DFT results

Er1 P2 Se6 Tl1 [P2₁, no. 4] by r2SCAN+rVV10 and r2SCAN => C44 21.6 GPa, C55 12.6 GPa, C66 19.8 GPa, C15 0.3 GPa, C25 2.5 GPa, C35 3.6 GPa
Sc5Se6 [C2/m] by r²SCAN => C46 16.8 GPa
Au(AsF6)F [P21/c] by r2SCAN+rVV10 => C46 -2.9 GPa
AgAlGeTe4 [I-4] by r2SCAN+rVV10 and r2SCAN => C11 48.2 GPa, C12 22.9 GPa, C13 28.6 GPa, C33 50.1 GPa, C44 25.5 GPa, C66 24.6 GPa
HfNb3Ga2C2 [P3m1] by r²SCAN => C11 323 GPa, C12 99.0 GPa, C13 122 GPa, C33 287 GPa, C44 130 GPa, C14 0.9 GPa
FeTi6S12 [C2/m] by r²SCAN => C11 78.2 GPa, C12 18.3 GPa, C13 34.1 GPa, C22 153 GPa, C23 33.0 GPa, C33 116 GPa
Pd3 Pt4 Zn1 [C2/m, no. 12] by r²SCAN => C11 308 GPa, C12 160 GPa, C13 167 GPa, C22 339 GPa, C23 180 GPa, C33 332 GPa
Ni1 Ru3 Ti4 [Pmmm, no. 47] by r²SCAN => C11 381 GPa, C12 135 GPa, C13 130 GPa, C22 336 GPa, C23 154 GPa, C33 338 GPa
Ba1 In2 Te4 [Cccm, no. 66] by r2SCAN+rVV10 => C44 10.9 GPa, C55 12.1 GPa, C66 17.3 GPa
Ca3In2Ge3O12 [Ia-3d] by r²SCAN => C11 224 GPa, C12 82.9 GPa, C44 57.3 GPa
C₁₀H₄Br₄N₂ [P-1, no. 2] by r2SCAN+rVV10 => C24 -3.9 GPa, C25 2.7 GPa, C26 -0.5 GPa, C34 0.4 GPa, C35 -3.7 GPa, C36 -1.7 GPa
CaPtRhO6 [P-31c] by r²SCAN => C11 227 GPa, C12 121 GPa, C13 75.5 GPa, C33 102 GPa, C44 48.8 GPa, C15 8.8 GPa
Co6 Ni1 Pt1 [C2/m, no. 12] by r²SCAN => C44 157 GPa, C55 84.6 GPa, C66 141 GPa, C15 -36.5 GPa, C25 -3.8 GPa, C35 51.9 GPa
Al3 Rh1 Sc2 Si2 Y1 [Amm2, no. 38] by r²SCAN => C11 212 GPa, C12 70.1 GPa, C13 72.6 GPa, C22 213 GPa, C23 51.4 GPa, C33 203 GPa
Mg3(TeO3)2Cl2 [C2/m] by r2SCAN+rVV10 (remark: elastically unstable) => C46 0.0 GPa
La4 Y5 [I4/mmm, no. 139] by r²SCAN => C11 64.7 GPa, C12 4.0 GPa, C13 22.4 GPa, C33 44.7 GPa, C44 31.7 GPa, C66 10.7 GPa